Simulation summary

[r2SCAN+rVV10] Pb4I3Br5 [P3m1]: avg. Bader charge (Pb) = 1.12 e, avg. Bader charge (I) = -0.48 e, avg. Bader charge (Br) = -0.60 e
[DFT-r2SCAN] V2RuGe [Ama2, orthorhombic]: avg. Bader charge (V) = 0.81 e, avg. Bader charge (Ru) = -0.89 e, avg. Bader charge (Ge) = -0.73 e
[DFT-r2SCAN] Y10Ge3Si3 [P-62m, hexagonal]: avg. Bader charge (Y) = 1.45 e, avg. Bader charge (Ge) = -2.25 e, avg. Bader charge (Si) = -2.31 e
[r2SCAN+rVV10] C14H16N2O3 [P-1, triclinic]: avg. Bader charge (C) = 0.31 e, avg. Bader charge (H) = 0.05 e, avg. Bader charge (O) = -1.17 e, avg. Bader charge (N) = -0.84 e
[r2SCAN+rVV10] LiYPaSe4 [Imma, orthorhombic]: avg. Bader charge (Li) = 0.90 e, avg. Bader charge (Y) = 1.96 e, avg. Bader charge (Pa) = 2.13 e, avg. Bader charge (Se) = -1.25 e
[DFT-r2SCAN] Ba2Mg4Ge3Si [P-4m2, tetragonal]: avg. Bader charge (Ba) = 1.20 e, avg. Bader charge (Mg) = 1.49 e, avg. Bader charge (Ge) = -2.26 e, avg. Bader charge (Si) = -1.60 e
[DFT-r2SCAN] Rb2KNbOF5 [I4mm, tetragonal]: avg. Bader charge (Rb) = 0.91 e, avg. Bader charge (K) = 0.88 e, avg. Bader charge (Nb) = 2.53 e, avg. Bader charge (O) = -1.17 e, avg. Bader charge (F) = -0.81 e
[DFT-r2SCAN] La3AgGa [Cmcm, orthorhombic]: avg. Bader charge (La) = 0.91 e, avg. Bader charge (Ag) = -1.24 e, avg. Bader charge (Ga) = -1.49 e